Task: estimate the r2SCAN meta-GGA result for VPd<sub>5</sub> (space group Cmmm, orthorhombic).
Answer: E above hull 0.0 meV atom⁻¹, cohesion energy 4.42 eV per atom, density of states at the Fermi energy 1.03 per eV per atom, unrenormalised electronic heat capacity coefficient 14.58 mJ/(mol K²) and density ρ 11 g cm⁻³

Task: estimate the r2SCAN meta-GGA result for Pd8Ga (space group I4/mmm).
Answer: E above hull 12 meV atom⁻¹, cohesion energy 4.18 eV per atom, density of states at the Fermi energy 1.18 per eV per atom, unrenormalised electronic heat capacity coefficient 25.11 mJ/(mol K²) and density ρ 11.51 g cm⁻³

Q: What does r2SCAN meta-GGA give for MgPd9Sn2 (space group P4/mmm)?
A: The E above hull is 11 meV atom⁻¹, the cohesion energy is 4.24 eV per atom, the density of states at the Fermi energy is 0.63 per eV per atom, the unrenormalised electronic heat capacity coefficient is 17.8 mJ/(mol K²), the density ρ is 10.71 g cm⁻³ and the SOC-corrected formation energy is -0.475 eV per atom.

Task: estimate the r2SCAN meta-GGA result for CrRhIr (space group I4mm).
Answer: E above hull 57 meV atom⁻¹, cohesion energy 5.50 eV per atom, density of states at the Fermi energy 0.85 per eV per atom, unrenormalised electronic heat capacity coefficient 6.00 mJ/(mol K²), density ρ 14.08 g cm⁻³ and SOC-corrected formation energy -0.155 eV per atom